DFT results

Na2TiO2 (P-3m1, #164) by r²SCAN -> unit cell volume 69.75 Å³, number of formula units Z 1
manganese(II) telluride (MnTe) (Fm-3m, #225) by TM (remark: not the ground state) -> unit cell volume (8 atoms) 182.9 Å³, volume per atom 22.86 Å³
AuBiAsBr (R3m, #160) by PBE+D3(BJ) -> unit cell volume (hexagonal axes, Z = 3) 369.1 Å³
La5YAs6 (C2/m) by PBEsol -> unit cell volume 664.9 Å³, number of formula units Z 2
Y2NiSn2 (C2/m, #12) by r²SCAN -> unit cell volume 464.6 Å³, number of formula units Z 4
Ca7As3O2 (I4/mmm, #139) by HISS -> unit cell volume 523.6 Å³, number of formula units Z 2, volume per atom 21.81 Å³
Mg3AlHfTi3N8 (R-3m) by r²SCAN -> unit cell volume (hexagonal axes, 48 atoms) 471.8 Å³, volume per atom 9.830 Å³
RbYHf2O6 (P4/mmm, #123) by r2SCAN+rVV10 -> unit cell volume 165.7 Å³, number of atoms in the cell 10
tetragonal palladium(II) sulfide by r²SCAN -> unit cell volume (Z = 8) 277.9 Å³
wurtzite gallium(III) phosphide by PBEsol -> unit cell volume (Z = 2) 80.31 Å³
Zr3RhIr2Sn3 (P-62m) by r²SCAN -> unit cell volume (9 atoms) 172.2 Å³, volume per atom 19.13 Å³
Fe3Co2Ni7 (Pmmm, #47) by EAM (force field) -> unit cell volume (Z = 1) 133.6 Å³
GeBi2Sb2Se7 (P3m1, #156) by rev-vdW-DF2 -> unit cell volume 324.5 Å³, number of formula units Z 1, volume per atom 27.04 Å³
Ca2Os2O7 (Fd-3m) by HSE06 -> unit cell volume (Z = 8) 1071 Å³
LiPdF3 (R-3, #148) by r2SCAN+rVV10 -> unit cell volume (hexagonal axes, Z = 6) 344.7 Å³
PbGe2SiO8 (C2, #5) by PBE -> unit cell volume 392.5 Å³, number of atoms in the cell 24
Zr6FePt2 (Amm2) by r²SCAN -> unit cell volume (Z = 2) 353.5 Å³
Ti5Rh (C2/m, #12) by PBEsol -> unit cell volume (Z = 2) 187.6 Å³, volume per atom 15.63 Å³
potassium phosphide (K3P) (P63/mmc, #194) by MACE-MPA-0 (machine-learned potential) -> unit cell volume 282.3 Å³, number of formula units Z 2
NaCaAs (F-43m, #216) by PBEsol -> unit cell volume 324.7 Å³, number of formula units Z 4
RuIrTaSe6 (P-1, #2) by r2SCAN+rVV10 -> unit cell volume 389.3 Å³, number of formula units Z 2
TlGaO2 (R-3m) by r²SCAN -> unit cell volume (hexagonal axes, 12 atoms) 157.3 Å³, volume per atom 13.11 Å³
Ni12Ag3Sn (P4/mmm, #123) by r²SCAN (remark: doubtful) -> unit cell volume 196.4 Å³, number of atoms in the cell 16
Ti6VMoC6N2 (Pm) by PET-OMAD-S (machine-learned potential) -> unit cell volume 153.6 Å³, number of formula units Z 1
Na5Co2F12 (P-1) by r2SCAN+U -> unit cell volume 235.8 Å³, number of atoms in the cell 19
Sr2NiPt4Si3 (P-4m2, #115) by r²SCAN -> unit cell volume (10 atoms) 181.9 Å³
defect chalcopyrite cadmium gallium selenide by PBE -> unit cell volume (Z = 2) 378.2 Å³
VMn6Ge6 (Immm) by r²SCAN -> unit cell volume (26 atoms) 362.7 Å³
AlVBO5 (P21/c, #14) by r2SCAN+U -> unit cell volume 335.4 Å³, number of formula units Z 4, volume per atom 10.48 Å³
PdIn3Bi3 (I4mm, #107) by PET-OMAD-S (machine-learned potential) -> unit cell volume 355.9 Å³, number of formula units Z 2
LaScNi2Ga2 (P-3m1, #164) by PBEsol -> unit cell volume (Z = 1) 106.8 Å³, volume per atom 17.79 Å³
Li3BaHoO4 (Pnma, #62) by r²SCAN -> unit cell volume 456.8 Å³, number of atoms in the cell 36, volume per atom 12.69 Å³